First-principles data

## monoclinic ordered CaS$_{0.8}$Se$_{0.2}$(110) [C2/m], 7.6 Å film
HSE06 results
theoretical band gap: 3.0 eV

## cubic MgTaRuRh [F-43m]
r2SCAN results
theoretical band gap: 0.0 eV

## triclinic Rb$_2$Al$_2$O(AsO$_4$)$_2$ [P-1]
HSE06 results
theoretical band gap: 5.8 eV

## YSc(AsO4)2 [I-4m2]
GW (G0W0@r²SCAN) results
theoretical band gap: 7.0 eV

## rhombohedral In$_2$Al$_5$As$_4$Bi$_3$ [R3m]
revPBE0+SOC results
theoretical band gap: 0.4 eV

## orthorhombic CeMg$_2$TiN$_4$ [Pmn2$_1$]
HSE06 results
theoretical band gap: 2.8 eV

## monoclinic Zr$_2$CoIrAs$_2$ [Pm]
HSE06 results
theoretical band gap: 1.5 eV

## monoclinic SrCuAlTe$_3$ [P2$_1$/m]
r²SCAN+rVV10 results
theoretical band gap: 0.4 eV

## Ba2Cu2STeSe [Cm], +2% biaxial strain in the (001) plane, other dimensions held
HSE06 results
theoretical band gap: 1.9 eV

## monoclinic CuMoS$_2$ [P2$_1$/m]
r²SCAN+rVV10 results
theoretical band gap: 0.0 eV

## orthorhombic calcium pyroniobate [Cmc2$_1$], on the lattice of Sr2Nb2O7
HSE06 results
theoretical band gap: 4.4 eV
expt.: unstrained Ca2Nb2O7 (phase not stated): band gap 4.3 eV (powder)

## orthorhombic copper zinc tin sulfide [Pmn2$_1$]
M06-HF results
theoretical band gap: 7.3 eV

## rhombohedral Bi$_2$CuUS$_6$ [R3]
HSE06 results
theoretical band gap: 1.9 eV

## trigonal Ga$_2$Al$_4$N$_3$As$_3$ [P3m1], -0.8% uniaxial strain along [1-100]
PBEsol results
theoretical band gap: 0.0 eV

## rhombohedral RaRuF$_6$ [R-3m]
HSE06 results
theoretical band gap: 2.4 eV

## trigonal In$_2$H$_2$IBr$_3$ [P3m1]
MS2 results
theoretical band gap: 0.0 eV

## rhombohedral Ga$_5$N$_3$As$_2$ [R3m], at 5 GPa
r²SCAN+D4 results
theoretical band gap: 0.0 eV

## orthorhombic Na$_2$MnF$_4$ [Pbam]
HSE06 results
theoretical band gap: 4.8 eV

## monoclinic MgBeO$_2$ [Cm]
HSE06 results
theoretical band gap: 6.2 eV

## tetragonal Al$_3$BP$_4$ [P-4m2], on the lattice of Ga3BP4
TM results
theoretical band gap: 0.9 eV

## trigonal LaCu(SO$_4$)$_2$ [P-3m1]
HSE06 results
theoretical band gap: 4.0 eV

## monoclinic ordered Al$_{0.25}$Sc$_{0.25}$In$_{0.5}$N [C2/m]
HSE06 results
theoretical band gap: 2.7 eV

## monoclinic GdY$_3$S$_6$ [P2$_1$/m]
HSE06 results
theoretical band gap: 1.9 eV

## Pb4SSe2Te [R3m], at 2 GPa
HSE06 results
theoretical band gap: 0.7 eV